UPdAs$_{2}$ (space group P4/nmm)
functional: DFT (r2SCAN)
volume of the conventional unit cell (Z = 2): 154.8 Å³

Ti$_{4}$CoSi (space group P4/mcc)
functional: DFT (PBE)
volume of the unit cell: 183.4 Å³
number of formula units Z: 2

HfZr$_{2}$Au (space group P4/mmm)
functional: DFT (LDA)
conventional cell volume: 79.86 Å³
number of atoms in the cell: 4

FePdS$_{2}$ (space group P$\bar{6}$m2)
functional: DFT (PBEsol)
cell volume V: 58.76 Å³
number of atoms in the cell: 4

Cd$_{2}$BiBr (space group P$\bar{6}$m2)
functional: DFT (PBE)
unit cell volume: 122.1 Å³
number of formula units Z: 1
volume per atom: 30.54 Å³

Cs$_{2}$HgIBr$_{3}$ (space group Immm)
functional: DFT (PBEsol)
cell volume V (14 atoms): 579.7 Å³

BST50 (BaSrTi$_{2}$O$_{6}$) (space group Fm$\bar{3}$m)
functional: DFT (PBE)
unit cell volume: 507.9 Å³
number of atoms in the cell: 40

Lu7AgGe4O20 (space group P1)
functional: DFT (r2SCAN)
unit cell volume: 427.5 Å³
number of formula units Z: 1

Cr$_{5}$Ge$_{3}$ (space group I4/mcm)
functional: HSEsol
conventional cell volume: 483.2 Å³
number of formula units Z: 4

Ba$_{2}$Au$_{4}$ZnGaIn$_{2}$ (space group C222)
functional: DFT (r2SCAN)
unit cell volume (20 atoms): 495.0 Å³
volume per atom: 24.75 Å³

Co$_{2}$Au$_{6}$Ni (space group Fmmm)
functional: PET-OMat-S (machine-learned potential)
unit-cell volume: 565.6 Å³
number of atoms in the cell: 36

In$_{3}$Al$_{3}$As$_{2}$Sb$_{4}$ (space group P3m1)
functional: r2SCANh
volume of the conventional unit cell: 356.7 Å³
number of atoms in the cell: 12

magnesium selenate (MgSeO$_{4}$) (space group Pmn2$_{1}$)
functional: PET-OMat-S (machine-learned potential)
cell volume V: 148.7 Å³
number of atoms in the cell: 12

CaTa2O6 (space group C2/m)
functional: DFT (PBEsol)
volume of the unit cell: 246.9 Å³
number of formula units Z: 2
volume per atom: 13.72 Å³

AgCrZrS4 (space group P21/m)
functional: DFT (r2SCAN)
volume of the conventional unit cell: 283.2 Å³
number of atoms in the cell: 14

PtNi5 (space group P-62m)
functional: SevenNet-0 (machine-learned potential)
unit cell volume: 70.18 Å³
number of atoms in the cell: 6

WMoPtNi (space group Pmmm)
functional: HSEsol
unit cell volume (4 atoms): 54.91 Å³

MnFe$_{2}$Al$_{3}$ (space group P4/mmm)
functional: WC
volume of the unit cell: 71.86 Å³
number of atoms in the cell: 6

Ba$_{3}$Al$_{3}$Si$_{2}$GeH$_{3}$ (space group R3)
functional: DFT (PBEsol)
unit cell volume (hexagonal axes, Z = 3): 735.0 Å³

Na$_{2}$Pd$_{3}$O$_{4}$ (space group Immm)
functional: DFT (r2SCAN)
cell volume: 219.4 Å³
number of atoms in the cell: 18

silver aluminium sulfide (AgAlS$_{2}$) (space group Pna2$_{1}$)
functional: hybrid DFT (HSE06)
volume of the conventional unit cell: 343.8 Å³
number of formula units Z: 4

Pb2SrS3 (space group P-3m1)
functional: DFT (LDA)
unit-cell volume (Z = 1): 154.6 Å³
volume per atom: 25.76 Å³

molybdenum diphosphide (MoP$_{2}$) (space group P6/mmm)
functional: DFT (r2SCAN)
unit cell volume: 41.52 Å³
number of atoms in the cell: 3

Ac$_{2}$TiSeS$_{4}$ (space group P2$_{1}$)
functional: r2SCAN+rVV10
unit-cell volume (Z = 2): 383.2 Å³
volume per atom: 23.95 Å³